Calculated properties

| Crystal | Symmetry | System | Theory | Remark | Result |
|---|---|---|---|---|---|
| Ba5Bi2O2 | P4/mmm | neutral vacancy on the barium sublattice (V_{Ba}) (13-fold site), 36-site supercell | r2SCAN+rVV10 | doubtful | cell spin magnetic moment 0.000 μB |
| TaPt2Zn | P4/mmm | - | r²SCAN | - | mean atoms-in-molecules (AIM) charge on Ta 1.29 e; mean atoms-in-molecules (AIM) charge on Pt -0.93 e; mean atoms-in-molecules (AIM) charge on Zn 0.57 e |
| UBr2F | R3m | - | r2SCAN+rVV10 | - | absolute local spin moment on U including SOC 2.39 μB; total ms (with SOC) 2.89 μB per formula unit |
| Rb2CuPuBr6 | C2/m | - | r2SCAN+rVV10 | - | dNN(Cu–Br) 2.34 Å; dNN(Pu–Br) 2.84 Å; dNN(Rb–Br) 3.46 Å |